DFT results

With r2SCAN, we obtain for Mn4Rh2As3 in Amm2 (remark: metallic, and in good metals electrons carry most of the heat) a B/G ratio of 2.43, a longitudinal wave speed cL of 4.69 km s⁻¹, a speed of sound (transverse waves) of 2.42 km s⁻¹, a Debye velocity of 2.71 km s⁻¹, a TD of 325 K and a κL,min of 0.86 W m⁻¹ K⁻¹. Calculations on MnRhPt6 in Fm-3m with r2SCAN (remark: metallic, and in good metals electrons carry most of the heat) yield a B/G ratio of 2.82, a longitudinal wave speed cL of 4.47 km s⁻¹, a speed of sound (transverse waves) of 2.19 km s⁻¹, a Debye velocity of 2.46 km s⁻¹, a TD of 298 K and a κL,min of 0.81 W m⁻¹ K⁻¹. With r2SCAN, we obtain for orthorhombic Rh2ZrMg3 in Amm2 (remark: metallic, and in good metals electrons carry most of the heat) a B/G ratio of 1.76, a longitudinal wave speed cL of 4.96 km s⁻¹, a speed of sound (transverse waves) of 2.82 km s⁻¹, a Debye velocity of 3.14 km s⁻¹, a TD of 356 K and a κL,min of 0.86 W m⁻¹ K⁻¹. With r2SCAN, we obtain for tetragonal InRhTiMg in P4mm (remark: metallic, and in good metals electrons carry most of the heat) a B/G ratio of 1.77, a longitudinal wave speed cL of 4.84 km s⁻¹, a speed of sound (transverse waves) of 2.75 km s⁻¹, a Debye velocity of 3.06 km s⁻¹, a TD of 349 K and a κL,min of 0.85 W m⁻¹ K⁻¹. Calculations on Ag2CoF5 in Pbam with r2SCAN+U+rVV10 (remark: metallic, and in good metals electrons carry most of the heat) yield a B/G ratio of 3.58, a longitudinal wave speed cL of 4.25 km s⁻¹, a speed of sound (transverse waves) of 1.92 km s⁻¹, a Debye velocity of 2.16 km s⁻¹, a TD of 281 K and a κL,min of 0.86 W m⁻¹ K⁻¹. Calculations on tetragonal Ni9Cr2W in P4/mmm with r2SCAN (remark: metallic, and in good metals electrons carry most of the heat) yield a B/G ratio of 2.08, a longitudinal wave speed cL of 5.89 km s⁻¹, a speed of sound (transverse waves) of 3.19 km s⁻¹, a Debye velocity of 3.56 km s⁻¹, a TD of 472 K and a κL,min of 1.4 W m⁻¹ K⁻¹. With r2SCAN, we obtain for orthorhombic Rh5GeB2 in Immm (remark: metallic, and in good metals electrons carry most of the heat) a B/G ratio of 3.23, a longitudinal wave speed cL of 5.68 km s⁻¹, a speed of sound (transverse waves) of 2.66 km s⁻¹, a Debye velocity of 2.99 km s⁻¹, a TD of 385 K and a κL,min of 1.1 W m⁻¹ K⁻¹. With r2SCAN, we obtain for PrZn2 in Imma (remark: metallic, and in good metals electrons carry most of the heat) a B/G ratio of 2.34, a longitudinal wave speed cL of 3.54 km s⁻¹, a speed of sound (transverse waves) of 1.85 km s⁻¹, a Debye velocity of 2.07 km s⁻¹, a TD of 221 K and a κL,min of 0.52 W m⁻¹ K⁻¹. Calculations on monoclinic AgLaSr2Se4 in P2/m with r2SCAN+rVV10 yield a B/G ratio of 2.17, a longitudinal wave speed cL of 3.97 km s⁻¹, a speed of sound (transverse waves) of 2.12 km s⁻¹, a Debye velocity of 2.37 km s⁻¹, a TD of 231 K and a κL,min of 0.49 W m⁻¹ K⁻¹. With r2SCAN, we obtain for NaTiO(AsO4) in P21/c a B/G ratio of 1.70, a longitudinal wave speed cL of 6.30 km s⁻¹, a speed of sound (transverse waves) of 3.62 km s⁻¹, a Debye velocity of 4.02 km s⁻¹, a TD of 522 K and a κL,min of 1.4 W m⁻¹ K⁻¹. Calculations on tetragonal CrTa4 in I4/m with r2SCAN (remark: metallic, and in good metals electrons carry most of the heat) yield a B/G ratio of 3.59, a longitudinal wave speed cL of 4.33 km s⁻¹, a speed of sound (transverse waves) of 1.95 km s⁻¹, a Debye velocity of 2.20 km s⁻¹, a TD of 256 K and a κL,min of 0.70 W m⁻¹ K⁻¹. Calculations on rhombohedral Mn3CoLi2O8 in R-3m with r2SCAN+U yield a B/G ratio of 1.80, a longitudinal wave speed cL of 7.03 km s⁻¹, a speed of sound (transverse waves) of 3.97 km s⁻¹, a Debye velocity of 4.42 km s⁻¹, a TD of 612 K and a κL,min of 1.8 W m⁻¹ K⁻¹. Calculations on Dy2FeGa8 in P4/mmm with r2SCAN (remark: metallic, and in good metals electrons carry most of the heat) yield a B/G ratio of 1.54, a longitudinal wave speed cL of 4.34 km s⁻¹, a speed of sound (transverse waves) of 2.56 km s⁻¹, a Debye velocity of 2.84 km s⁻¹, a TD of 323 K and a κL,min of 0.77 W m⁻¹ K⁻¹. Calculations on BaPdAuGa2 in P4/nmm with r2SCAN (remark: metallic, and in good metals electrons carry most of the heat) yield a B/G ratio of 3.19, a longitudinal wave speed cL of 3.35 km s⁻¹, a speed of sound (transverse waves) of 1.58 km s⁻¹, a Debye velocity of 1.78 km s⁻¹, a TD of 189 K and a κL,min of 0.46 W m⁻¹ K⁻¹. With r2SCAN+U, we obtain for triclinic Ba2Mn2TiSi2O13P in P-1 a B/G ratio of 2.07, a longitudinal wave speed cL of 5.60 km s⁻¹, a speed of sound (transverse waves) of 3.04 km s⁻¹, a Debye velocity of 3.39 km s⁻¹, a TD of 426 K and a κL,min of 1.2 W m⁻¹ K⁻¹. Calculations on rhombohedral Ni9YCa2 in R-3m with r2SCAN (remark: metallic, and in good metals electrons carry most of the heat) yield a B/G ratio of 2.19, a longitudinal wave speed cL of 5.43 km s⁻¹, a speed of sound (transverse waves) of 2.89 km s⁻¹, a Debye velocity of 3.23 km s⁻¹, a TD of 398 K and a κL,min of 1.1 W m⁻¹ K⁻¹. With r2SCAN+rVV10, we obtain for AgScP2S6 in P-31c a B/G ratio of 1.80, a longitudinal wave speed cL of 4.11 km s⁻¹, a speed of sound (transverse waves) of 2.33 km s⁻¹, a Debye velocity of 2.59 km s⁻¹, a TD of 278 K and a κL,min of 0.64 W m⁻¹ K⁻¹. Calculations on orthorhombic NbCu2CsTe4 in Pna21 with r2SCAN+rVV10 yield a B/G ratio of 1.68, a longitudinal wave speed cL of 2.56 km s⁻¹, a speed of sound (transverse waves) of 1.47 km s⁻¹, a Debye velocity of 1.64 km s⁻¹, a TD of 154 K and a κL,min of 0.31 W m⁻¹ K⁻¹. With r2SCAN, we obtain for rhombohedral Rb2SrSe2O8 in R-3m a B/G ratio of 2.13, a longitudinal wave speed cL of 3.98 km s⁻¹, a speed of sound (transverse waves) of 2.14 km s⁻¹, a Debye velocity of 2.39 km s⁻¹, a TD of 281 K and a κL,min of 0.72 W m⁻¹ K⁻¹. With r2SCAN, we obtain for tetragonal Pd2IrMgB in P4/mmm (remark: metallic, and in good metals electrons carry most of the heat) a B/G ratio of 2.60, a longitudinal wave speed cL of 5.12 km s⁻¹, a speed of sound (transverse waves) of 2.58 km s⁻¹, a Debye velocity of 2.89 km s⁻¹, a TD of 357 K and a κL,min of 0.98 W m⁻¹ K⁻¹. With r2SCAN, we obtain for cubic Co7Zr4Ge6 in Im-3m (remark: metallic, and in good metals electrons carry most of the heat) a B/G ratio of 1.54, a longitudinal wave speed cL of 6.06 km s⁻¹, a speed of sound (transverse waves) of 3.57 km s⁻¹, a Debye velocity of 3.96 km s⁻¹, a TD of 486 K and a κL,min of 1.3 W m⁻¹ K⁻¹. With r2SCAN+rVV10, we obtain for NaSrAs in P-62m a B/G ratio of 1.29, a longitudinal wave speed cL of 4.52 km s⁻¹, a speed of sound (transverse waves) of 2.79 km s⁻¹, a Debye velocity of 3.08 km s⁻¹, a TD of 307 K and a κL,min of 0.63 W m⁻¹ K⁻¹. Calculations on monoclinic Ca2B2O5 (dicalcium diborate) in P21/c with r2SCAN yield a B/G ratio of 2.27, a longitudinal wave speed cL of 7.21 km s⁻¹, a speed of sound (transverse waves) of 3.80 km s⁻¹, a Debye velocity of 4.25 km s⁻¹, a TD of 552 K and a κL,min of 1.6 W m⁻¹ K⁻¹. Calculations on orthorhombic ReSm3O7 in Amm2 with r2SCAN yield a B/G ratio of 1.98, a longitudinal wave speed cL of 5.20 km s⁻¹, a speed of sound (transverse waves) of 2.85 km s⁻¹, a Debye velocity of 3.18 km s⁻¹, a TD of 396 K and a κL,min of 1.1 W m⁻¹ K⁻¹. Calculations on rhombohedral Cu8Mg3Ge in R3m with r2SCAN (remark: metallic, and in good metals electrons carry most of the heat) yield a B/G ratio of 2.77, a longitudinal wave speed cL of 4.98 km s⁻¹, a speed of sound (transverse waves) of 2.46 km s⁻¹, a Debye velocity of 2.76 km s⁻¹, a TD of 343 K and a κL,min of 0.96 W m⁻¹ K⁻¹. Calculations on cubic InRhCoSc in F-43m with r2SCAN (remark: metallic, and in good metals electrons carry most of the heat) yield a B/G ratio of 2.00, a longitudinal wave speed cL of 5.12 km s⁻¹, a speed of sound (transverse waves) of 2.80 km s⁻¹, a Debye velocity of 3.13 km s⁻¹, a TD of 370 K and a κL,min of 0.94 W m⁻¹ K⁻¹. With r2SCAN, we obtain for NaTiO(PO4) in P21/c a B/G ratio of 1.67, a longitudinal wave speed cL of 7.24 km s⁻¹, a speed of sound (transverse waves) of 4.18 km s⁻¹, a Debye velocity of 4.64 km s⁻¹, a TD of 616 K and a κL,min of 1.7 W m⁻¹ K⁻¹. With r2SCAN, we obtain for monoclinic Ga2AuBa2 in C2/c (remark: metallic, and in good metals electrons carry most of the heat) a B/G ratio of 2.25, a longitudinal wave speed cL of 3.02 km s⁻¹, a speed of sound (transverse waves) of 1.60 km s⁻¹, a Debye velocity of 1.79 km s⁻¹, a TD of 173 K and a κL,min of 0.37 W m⁻¹ K⁻¹. Calculations on triclinic Nb3Ba7O15 in P1 with r2SCAN yield a B/G ratio of 2.74, a longitudinal wave speed cL of 4.42 km s⁻¹, a speed of sound (transverse waves) of 2.19 km s⁻¹, a Debye velocity of 2.46 km s⁻¹, a TD of 286 K and a κL,min of 0.75 W m⁻¹ K⁻¹. With r2SCAN, we obtain for orthorhombic AuMg2As in Amm2 (remark: metallic, and in good metals electrons carry most of the heat) a B/G ratio of 2.65, a longitudinal wave speed cL of 4.02 km s⁻¹, a speed of sound (transverse waves) of 2.02 km s⁻¹, a Debye velocity of 2.26 km s⁻¹, a TD of 251 K and a κL,min of 0.62 W m⁻¹ K⁻¹. With r2SCAN+rVV10, we obtain for cubic perovskite cesium europium trichloride a B/G ratio of 1.98, a longitudinal wave speed cL of 3.39 km s⁻¹, a speed of sound (transverse waves) of 1.86 km s⁻¹, a Debye velocity of 2.08 km s⁻¹, a TD of 190 K and a κL,min of 0.37 W m⁻¹ K⁻¹. Calculations on Sc2MgRh5B2 in P4/mbm with r2SCAN (remark: metallic, and in good metals electrons carry most of the heat) yield a B/G ratio of 2.04, a longitudinal wave speed cL of 6.09 km s⁻¹, a speed of sound (transverse waves) of 3.31 km s⁻¹, a Debye velocity of 3.70 km s⁻¹, a TD of 463 K and a κL,min of 1.3 W m⁻¹ K⁻¹.